Computed values

crystal & space group & system & theory & remark & result \\
\hline
AgHg2InS4 & I-42m & conduction electrons & HSE06 + SOC & - & thermoelectric power (TEP) at 300 K with doping of 1e+18 per cubic centimetre -215 μV K⁻¹; thermoelectric power (TEP) at 300 K with doping of 1e+19 per cubic centimetre -73 μV K⁻¹; thermoelectric power (TEP) at 300 K with doping of 1e+20 per cubic centimetre -22 μV K⁻¹ \\
MgGa2SiAs4 & I-42m & holes in the valence band & r2SCAN + SOC & - & thermoelectric power (TEP) at 300 K with doping of 1e+18 per cubic centimetre 439 μV K⁻¹; thermoelectric power (TEP) at 300 K with doping of 1e+19 per cubic centimetre 261 μV K⁻¹; thermoelectric power (TEP) at 300 K with doping of 1e+20 per cubic centimetre 127 μV K⁻¹; thermoelectric power (TEP) at 300 K with doping of 1e+21 per cubic centimetre 48 μV K⁻¹ \\
glaserite-type K3LuV2O8 & - & conduction electrons & r2SCAN + SOC & - & thermoelectric power (TEP) at 300 K with doping of 1e+18 per cubic centimetre -607 μV K⁻¹; thermoelectric power (TEP) at 300 K with doping of 1e+19 per cubic centimetre -410 μV K⁻¹; thermoelectric power (TEP) at 300 K with doping of 1e+20 per cubic centimetre -227 μV K⁻¹; thermoelectric power (TEP) at 300 K with doping of 1e+21 per cubic centimetre -88 μV K⁻¹ \\
Sn6SiO8 & F-43m & electrons & r2SCAN + SOC & - & thermoelectric power (TEP) at 300 K with doping of 1e+18 per cubic centimetre -519 μV K⁻¹; thermoelectric power (TEP) at 300 K with doping of 1e+19 per cubic centimetre -323 μV K⁻¹; thermoelectric power (TEP) at 300 K with doping of 1e+20 per cubic centimetre -143 μV K⁻¹; thermoelectric power (TEP) at 300 K with doping of 1e+21 per cubic centimetre -38 μV K⁻¹ \\
rocksalt ErAs & - & holes in the valence band & DFT-HSE06 & - & thermoelectric power (TEP) at 300 K with doping of 1e+18 per cubic centimetre -6 μV K⁻¹; thermoelectric power (TEP) at 300 K with doping of 1e+19 per cubic centimetre -6 μV K⁻¹; thermoelectric power (TEP) at 300 K with doping of 1e+20 per cubic centimetre -4 μV K⁻¹; thermoelectric power (TEP) at 300 K with doping of 1e+21 per cubic centimetre 14 μV K⁻¹ \\
KDP-type NH6AsO4 & - & holes in the valence band & HSE06 + SOC & The holes are so heavy that they may hop rather than move in bands, which the calculation assumes & thermoelectric power (TEP) at 300 K with doping of 1e+18 per cubic centimetre 799 μV K⁻¹; thermoelectric power (TEP) at 300 K with doping of 1e+19 per cubic centimetre 601 μV K⁻¹; thermoelectric power (TEP) at 300 K with doping of 1e+20 per cubic centimetre 403 μV K⁻¹; thermoelectric power (TEP) at 300 K with doping of 1e+21 per cubic centimetre 210 μV K⁻¹ \\
anti-NiAs-type NbN & - & conduction electrons & r2SCAN + SOC & The undoped crystal's own electrons and holes change the coefficient by 10 μV/K or more up to 10²¹ per cm³ at 300 K, up to 10²¹ at 600 K and up to 10²¹ at 900 K, and the second set's often at heavier doping and lower temperature too. Those values, of which some even have their sign reversed, hang on the overlap, and on giving electrons and holes the same relaxation time. r2SCAN can close a real gap. HSE06 gives these bands no gap & thermoelectric power (TEP) at 300 K with doping of 1e+18 per cubic centimetre 6 μV K⁻¹; thermoelectric power (TEP) at 300 K with doping of 1e+19 per cubic centimetre 6 μV K⁻¹; thermoelectric power (TEP) at 300 K with doping of 1e+20 per cubic centimetre 6 μV K⁻¹; thermoelectric power (TEP) at 300 K with doping of 1e+21 per cubic centimetre 5 μV K⁻¹ \\
Ni2In-type SrF2 & - & conduction electrons & HSE06 + SOC & - & thermoelectric power (TEP) at 300 K with doping of 1e+18 per cubic centimetre -408 μV K⁻¹; thermoelectric power (TEP) at 300 K with doping of 1e+19 per cubic centimetre -217 μV K⁻¹; thermoelectric power (TEP) at 300 K with doping of 1e+20 per cubic centimetre -71 μV K⁻¹ \\